{"formula": "AlB2-type vanadium diboride", "xc": "HSE12s", "lowest optical-branch frequency at the BZ center (negative for an imaginary mode) [1/cm]": 490.3}
{"formula": "lithium arsenide", "sg": "P63/mmc", "xc": "r2SCAN + SOC", "energy separation of the spin-split valence bands [meV]": 0.00, "valence-band spin-splitting constant [eV Å]": 0.00, "CB spin splitting [meV]": 0.00, "conduction-band spin-splitting coefficient α [eV Å]": 0.00}
{"formula": "Sc6WO12", "sg": "R-3", "case": "at 300 K", "xc": "r2SCAN", "median heat-carrier MFP [nm]": 54, "median vg of heat-carrying phonons [km s⁻¹]": 3.9, "median τ of heat-carrying phonons [ps]": 11}
{"formula": "film of MoSi2(001) [I4/mmm] on CaIr2P2(10-10) [P3221]", "xc": "r2SCAN+rVV10", "remark": "this method failed a lab check: work of separation", "interfacial work of separation [J/m^2]": 2.07}